| Crystal | Space group | System | Functional | Remark | Result |
|---|---|---|---|---|---|
| MgHf3Ru2 | P4/mmm | 99Ru Mössbauer spectrum | DFT-r2SCAN | - | isomer shift (IS) at the Ru site relative to Ru metal -0.06 mm/s; Ru quadrupole coupling constant -0.22 mm/s; EFG Vzz (Ru) -2.78 ×10²¹ V/m²; EFG asymmetry parameter η at the Ru site 0.00 |
| NiCr2Te4 | Fd-3m | - | DFT-r2SCAN | - | orbital-resolved DOS at EF for Ni 3d (eV⁻¹ per Ni atom) 1.59; orbital-resolved DOS at EF for Cr 3d (eV⁻¹ per Cr atom) 0.34; orbital-resolved DOS at EF for Te 5s (eV⁻¹ per Te atom) 0.019; orbital-resolved DOS at EF for Te 5p (eV⁻¹ per Te atom) 0.40 |
| CsKAg2O4 | C2 | -1% biaxial strain in the (001) plane | DFT-r2SCAN | without LO-TO splitting | highest Γ-point phonon frequency 595 1/cm |
| Li3NbO4 (110) [I-43m] with a ScAlN2 (110) [Pmc2_1] [wurtzite (10-10)] overlayer | - | - | r2SCAN+rVV10 | - | work of interfacial separation 1.27 J m-2; minimum distance across the interface d_min 1.89 angstrom; interface dipole potential 0.329 eV |
| Eu2Rh3Ga9 | Cmcm | - | DFT-r2SCAN | - | ⟨q_Bader⟩(Eu) 1.26 e; ⟨q_Bader⟩(Rh) -1.02 e; ⟨q_Bader⟩(Ga) 0.06 e |
| CsCdAsSe3 | P2_1/c | Cd vacancy defect (Vac(Cd)) | r2SCAN+rVV10 with HSE06 band edges | - | zero-phonon line energy E_ZPL for capture of a hole by the defect with charge -1 1.66 eV; Franck-Condon shift dFC for capture of a hole by a center of charge -1 1.17 eV; mean phonon energy ħω for hole capture at q = -1 7 meV; lower-bound Huang-Rhys factor for capture of a hole by the defect with charge -1 175.9; classical hole capture barrier from the configuration coordinate diagram (initial charge -1) 0.05 eV |
| HgInSI | P3m1 | - | r2SCAN+rVV10 | - | volume per atom 30.7 Å³/atom |
| IrV3O9 | C2/c | interstitial V, in the growth that favours it most | r2SCAN with HSE06 band edges | - | E_f(q = +3, EF = E_VBM) 2.39 eV |
| Na2TlYCl6 | R-3 | - | r2SCAN+rVV10 | - | EFG Vzz (Na) 0.21 ×10²¹ V/m²; EFG asymmetry parameter η at the Na site 0.00; size of the Na NMR quadrupolar coupling CQ 0.540 MHz; highest Na NQR frequency 0.270 MHz; EFG Vzz (Tl) 3.33 ×10²¹ V/m²; EFG asymmetry parameter η at the Tl site 0.00 |
| TlCl (110) [Pm-3m] with a Mo2N (100) [I4_1/amd] overlayer | - | - | r2SCAN+rVV10 | - | minimum distance across the interface d_min 2.53 angstrom |
| BaCaTe2 | P4/mmm | - | PBEsol+D3(BJ) | - | volume per atom 35.7 Å³/atom |
| AgV2Br6 | P-31m | - | r2SCAN+U+rVV10 | - | reflectance (λ = 450 nm) 16 %; reflectance (λ = 550 nm) 15 %; reflectance (λ = 633 nm) 13 %; reflectance (λ = 650 nm) 13 % |